PaNiGa2 (Cmcm, #63); r²SCAN; unit cell volume (16 atoms) 273.1 Å³
Ga4TiO8 (C2/m, #12); r²SCAN; unit cell volume (26 atoms) 290.2 Å³
Ru8Sn (I4/mmm); PBEsol; unit cell volume 253.4 Å³; number of atoms in the cell 18
LiYTe2 (P3m1, #156); MS2; unit cell volume 124.3 Å³; number of atoms in the cell 4; volume per atom 31.08 Å³
Zn4GeSe5 (I4); r²SCAN; unit cell volume (20 atoms) 412.2 Å³
SmThAl6 (P-6m2, #187); r²SCAN; unit cell volume (Z = 1) 166.8 Å³; volume per atom 20.85 Å³
Ag3Bi2SbS6 (P-3m1, #164); PBE; unit cell volume 266.5 Å³; number of formula units Z 1
SiCF2 (P3m1, #156); r²SCAN; unit cell volume (4 atoms) 51.48 Å³